Calculated properties

Task: estimate the DFT-PBEsol result for an antimony-on-molybdenum substitution in trigonal MoVSe2Te2 in P3m1 (1 in 4).
Answer: density of states within about 0.4 eV of the Fermi energy 0.544 states/eV per atom, spin polarization around the Fermi energy -10.52 %, total magnetic moment per cell 3.657 Bohr magnetons and largest atomic spin magnetic moment 1.182 Bohr magnetons

Task: estimate the r2SCAN+rVV10 result for ZrP2S7 in Fddd.
Answer: mean Bader charge on zirconium atoms 2.16 e, mean Bader charge on phosphorus atoms 1.61 e and mean Bader charge on sulfur atoms -0.77 e

Task: estimate the DFT-r2SCAN result for tetragonal Pa2CoC2 in I4/mmm.
Answer: electronic density of states N(EF) with SO coupling 0.52 per eV per atom

Q: What does r2SCAN+rVV10 give for CsAgThTe3 in Cmcm?
A: The Vzz at the Cs nucleus is 2.93 ×10²¹ V/m², the asymmetry parameter of the electric field gradient at Cs is 0.32, the magnitude of CQ(Cs) is 0.243 MHz, the highest zero-field quadrupole resonance frequency of the Cs nuclei is 0.051 MHz, the Vzz at the Ag nucleus is -1.37 ×10²¹ V/m² and the asymmetry parameter of the electric field gradient at Ag is 0.43.

Task: estimate the TASK result for CsK2MnS4 in I-42m.
Answer: largest atomic spin magnetic moment 2.405 Bohr magnetons

Task: estimate the DFT-r2SCAN result for rhombohedral CaPdAu2Ga4 in R-3m.
Answer: spectral width of the indefinite-permittivity range 0.24 eV and average interband ε₂ between 800 and 2500 nm 26

Q: What does DFT-r2SCAN give for tetragonal HfPtAu in I4mm?
A: The Re(ε) at 633 nm is 9.7 and the imaginary permittivity ε″ at 633 nm is 8.2.

Q: What does DFT-r2SCAN give for trigonal Pt6CuZn10 in P-31m?
A: The imaginary dielectric function ε2 (interband only) at 3 eV is 8.2 and the imaginary dielectric function ε2 (interband only) at 5 eV is 6.5.